Task: estimate the SOGGA result for La substituting for V in VPd3 (Pm-3m) (1 in 8) (remark: doubtful).
Answer: M_tot per cell 7.774 Bohr magnetons

Q: What does PBEsol give for iridium incorporated on the lead sublattice in pyrite-type PbO₂ (1 of 8 replaced) (remark: doubtful: the moment doesn't fit the electron count, so bands are partly filled on this k-mesh)?
A: The M_tot per cell is 1.465 Bohr magnetons and the largest local spin magnetic moment μ_spin is 0.652 Bohr magnetons.

Q: What does r²SCAN+rVV10 give for lead incorporated on the antimony sublattice in a sheet of CoSb₂O₃Br₂ (x_Pb = 12.5%) (remark: not the ground state)?
A: The M_tot per cell is 13 Bohr magnetons and the largest local spin magnetic moment μ_spin is 2.642 Bohr magnetons.

Task: estimate the PBEsol result for silicon incorporated on the bismuth sublattice in Ba₂LuBiO₆ (C2/m) (1 of 4 replaced).
Answer: M_tot per cell 1 Bohr magnetons and largest local spin magnetic moment μ_spin 0.172 Bohr magnetons

Q: What does vdW-DF2 give for cadmium incorporated on the lithium sublattice in Li₂O (Fm3̄m) (1 of 32 replaced)?
A: The M_tot per cell is 0.999 Bohr magnetons and the largest local spin magnetic moment μ_spin is 0.202 Bohr magnetons.

Q: What does PBEsol give for a neutral Na vacancy in NaBiTi2O6 (P4mm) (40-atom cell) (remark: doubtful)?
A: The M_tot per cell is 0.184 Bohr magnetons and the largest local spin magnetic moment μ_spin is 0.013 Bohr magnetons.

Q: What does PBEsol give for Sn substituting for V in CuMnVO4 (Cmcm) (1 in 4) (remark: not the ground state)?
A: The M_tot per cell is 19 Bohr magnetons and the largest local spin magnetic moment μ_spin is 3.602 Bohr magnetons.

Task: estimate the PBEsol result for N substituting for O in LaOH (R-3m) (1 in 8).
Answer: M_tot per cell 1 Bohr magnetons and largest local spin magnetic moment μ_spin 0.449 Bohr magnetons